DFT results

Compound & Symmetry & Method & Remark & Result \\
\hline
orthorhombic HfPdSi & Pnma & PET-OMAD-S (machine-learned potential) & - & unit cell volume (Z = 4) 189.3 Å³; volume per atom 15.77 Å³ \\
rhombohedral SrLa$_{2}$SnO$_{6}$ & R$\bar{3}$ & r2SCAN & - & unit cell volume (hexagonal axes, Z = 3) 469.2 Å³ \\
monoclinic Ca$_{2}$Pt$_{6}$Sb & C2/m & r2SCAN & - & unit cell volume 342.2 Å³; number of atoms in the cell 18 \\
rhombohedral Pb$_{6}$CdSTe$_{6}$ & R3m & GFN1-xTB (tight binding) & - & unit cell volume (hexagonal axes, 42 atoms) 1214 Å³; volume per atom 28.91 Å³ \\
orthorhombic Th$_{2}$(CN$_{2}$)N$_{2}$ & Cmce & r2SCAN & - & unit cell volume (28 atoms) 410.5 Å³ \\
AgGa2Te3I & Cm & r2SCAN+rVV10 & - & unit cell volume (Z = 2) 454.9 Å³ \\
orthorhombic SrPbTi$_{2}$O$_{6}$ & Amm2 & PBE & - & unit cell volume (20 atoms) 253.2 Å³; volume per atom 12.66 Å³ \\
orthorhombic Sc$_{3}$Ir$_{2}$Ni & Cmmm & r2SCAN+rVV10 & - & unit cell volume (Z = 2) 193.9 Å³ \\
tetragonal Sc$_{4}$CPb$_{2}$ & I4/mmm & LDA & - & unit cell volume (14 atoms) 284.4 Å³ \\
monoclinic IrRhPt$_{4}$Al$_{8}$ & P2/m & SG4 & - & unit cell volume 210.0 Å³; number of atoms in the cell 14 \\
WC & Fm-3m & MS1 & - & unit cell volume 82.76 Å³; number of formula units Z 4 \\
rhombohedral Ge$_{5}$STe$_{4}$ & R3m & HSE06 & doubtful: two programs disagree under PBEsol & unit cell volume (hexagonal axes) 1101 Å³; number of formula units Z 3; volume per atom 36.70 Å³ \\